First-principles data

[r2SCAN] hexagonal YSnO₂N (space group P6₃cm, hexagonal): occupation n_4d per Y atom = 1.2, mean energy of the filled yttrium 4d states measured from the valence band edge = -2.47 eV, occupation n_5s per Sn atom = 0.9, mean energy of the filled tin 5s states measured from the valence band edge = -7.29 eV, occupation n_5p per Sn atom = 1.1, mean energy of the filled tin 5p states measured from the valence band edge = -3.25 eV
[r2SCAN] orthorhombic La₃Ag₃Ga₈ (space group Immm, orthorhombic): elastic constant C11 = 141 GPa, elastic constant C12 = 66.2 GPa, elastic constant C13 = 50.0 GPa, elastic constant C22 = 115 GPa, elastic constant C23 = 47.4 GPa, elastic constant C33 = 119 GPa
[PET-MAD-S 1.6 (machine-learned potential)] RbCdBiI6 (space group P312): atomic volume = 48 Å3/atom
[r2SCAN] trigonal La₉Al₃N₂ (space group P-3m1, trigonal): ⟨q_Bader⟩(La) = 1.00 e, ⟨q_Bader⟩(Al) = -1.76 e, ⟨q_Bader⟩(N) = -1.81 e
[AMSET without the carriers' screening of phonons (r2SCAN's bands fitted to HSE06's, with spin-orbit coupling)] hexagonal perovskite barium nickel trioxide: n-type carrier mobility at 600 K computed with AMSET = 1 cm2/V·s, n-type PF_max at 600 K calculated with AMSET = 3.5 μW/(cm K²), thermoelectric power from AMSET for 10¹⁹ electrons/cm³ at 600 K = -589 uV/K, maximum figure of merit zT under electron doping at 600 K using an assumed lattice thermal conductivity = 0.20, electron drift mobility along the second-best axis at T = 600 K from AMSET = 0.0 cm2/V·s, intrinsic electron–polar-phonon scattering rate at 600 K = 1003.9 per ps
[r2SCAN+U] monoclinic Ba₂CoSi₂O₇: ⟨q_Bader⟩(Ba) = 1.65 e, ⟨q_Bader⟩(Co) = 1.37 e, ⟨q_Bader⟩(Si) = 3.30 e, ⟨q_Bader⟩(O) = -1.61 e
[r2SCAN] rhombohedral CrPa₂O₇ (space group R-3m, rhombohedral): site-resolved magnetic moment (Cr) = 2.09 μB
[HSE06, on the structure from r2SCAN+rVV10, of the electrons alone, at long wavelengths] rhombohedral InMo₃Tc₃Se₈ (space group R3, rhombohedral): Δn (HSE06) = 0.127, refractive index n (HSE06) = 3.884
[HSE06] monoclinic NaAlP (space group C2/m, monoclinic): calculated direct band gap = 1.90 eV, calculated E_gap with SO coupling = 0.97 eV
[Stillinger-Weber (force field)] tetragonal Cd₅S₃Te₂ (space group I-4m2, tetragonal), -2.25% uniaxial strain along [001]: lowest ω_opt(Γ) (< 0 if imaginary) = 51.92 cm⁻¹
[r2SCAN] 2H-MoS2 (space group P63/mmc), P on S's site next to a vacancy of Mo (remark: P_S–v_Mo(-1) can rearrange into a lower defect; P_S–v_Mo can rearrange into a lower defect): pairing energy (positive means attraction) for P_S (q = -1) + V_Mo (q = 0) → (P_S-V_Mo) (q = -1) = 1.33 eV
[r2SCAN] Ru2RhAl3 (space group Cmmm): unscreened Drude plasma energy = 6.34 eV, smallest principal value of unscreened ħω_p = 5.80 eV, ħω of the lowest plasmon = 20.96 eV, solar absorptance αs (opaque) = 39 %, daylight transmittance of a 10 nm film = 46 %, width of the hyperbolic frequency range = 0.00 eV
[r2SCAN] rhombohedral In₄AlSb₅ (space group R-3m, rhombohedral): near-Fermi-level density of states (DOS, window half-width ≈ 0.2 eV) = 0.585 states/eV per atom
[r2SCAN] tetragonal Nb₂Ru₅B₂Sb (space group P4/mbm, tetragonal): Drude plasma energy ħΩ_p = 2.72 eV, square root of the mean-square Fermi velocity = 4.44 ×10⁵ m/s, ρ0 × λ = 31.2 ×10⁻¹⁶ Ω m², lowest plasma frequency ωp = 1.18 eV, largest principal plasma frequency = 4.40 eV, ρλ along the most favorable axis = 12.6 ×10⁻¹⁶ Ω m²
[r2SCAN+rVV10] tetragonal BaAcO₂Br (space group I4mm, tetragonal): Vzz at the O nucleus = -1.00 ×10²¹ V/m², O-site field-gradient asymmetry parameter = 0.77, abs(CQ) for O = 0.618 MHz, maximum oxygen nuclear quadrupole resonance (NQR) frequency = 0.170 MHz, Vzz at the Br nucleus = -4.18 ×10²¹ V/m², Br-site field-gradient asymmetry parameter = 0.00
[r2SCAN+rVV10] TlPtH2Cl8 (space group C2/m): energy above hull (E_hull) = 51 meV/atom, crystal binding energy relative to isolated atoms = 2.68 eV atom⁻¹, calculated density = 4.11 g/cm3, formation energy per atom including spin-orbit coupling = -0.705 eV atom⁻¹
[r2SCAN+rVV10] shandite Co₃Sn₂Se₂, neutral point defect V_Co, 28-atom cell: near-Fermi-level density of states (DOS, window half-width ≈ 0.4 eV) = 0.399 states/eV per atom, electron spin polarization in an energy window around EF = -17.84 %, maximum spin magnetic moment on a single atom = 1.534 μB
[r2SCAN+U] monoclinic LiMnF₄ (space group P2₁/c, monoclinic): rms vibrational amplitude of F in the a direction at 298 K = 0.110 Å, rms displacement of F along the b axis at 298 K = 0.114 Å, √⟨u_c²⟩ of F at 298 K = 0.112 Å
[r2SCAN] Ba2CuPO (space group P21/m), at 300 K: upper cut-off frequency enclosing 50% of the integrated spectral thermal conductivity κ(ω) = 35 cm⁻¹, upper cut-off frequency enclosing 90% of the integrated spectral thermal conductivity κ(ω) = 97 cm⁻¹
[PBEsol] orthorhombic Mg₂ZnO₃ (space group Immm, orthorhombic): atomic volume = 11 Å3/atom
[r2SCAN] cubic La₃Al (space group Pm-3m, cubic): r2SCAN logarithmically averaged phonon energy ħω_log = 6.3 meV, r2SCAN London penetration depth λL in the clean limit = 95 nm, intrinsic coherence length ξ0 from r²SCAN = 5 nm, superconducting gap variation over the Fermi surface (r2SCAN) = 16 %, λep⟨(ħω)²⟩ with the r²SCAN functional = 184 meV²
[r2SCAN] monoclinic Ba₈Mn₃N₈ (space group C2/m, monoclinic): magnetic moment per atom = 0.0 μ_B/atom
[r2SCAN + spin-orbit coupling] Li8CeO6 (space group R-3), holes: Seebeck coefficient at 600 K and a carrier concentration of 1e+18 cm⁻³ = 809 uV/K, Seebeck coefficient at 600 K and a carrier concentration of 1e+19 cm⁻³ = 611 uV/K, Seebeck coefficient at 600 K and a carrier concentration of 1e+20 cm⁻³ = 412 uV/K, Seebeck coefficient at 600 K and a carrier concentration of 1e+21 cm⁻³ = 214 uV/K
[r2SCAN] monoclinic (NH₄)₃Ga₂(PO₄)₃ (space group C2/c, monoclinic): me* (DOS) = 0.48 m0, effective conduction band density of states (300 K) = 8.4e+18 cm^-3, energy separation between the two lowest conduction bands = 1.60 eV, hole effective mass mh* = 4.3 m0, density of states effective mass of holes = 4.7 m0, Nv at room temperature = 2.5e+20 cm^-3